According to DFT-PBEsol, carbon-site oxygen in Y₃SnC (space group R-3m) (1 out of 7) has a density of states within about 0.4 eV of the Fermi level of 0.479 states/eV per atom. According to OFR2, the neutral boron interstitial in In₃Sn (space group P4/mmm) (32-atom supercell) has a density of states within about 0.4 eV of the Fermi level of 0.470 states/eV per atom.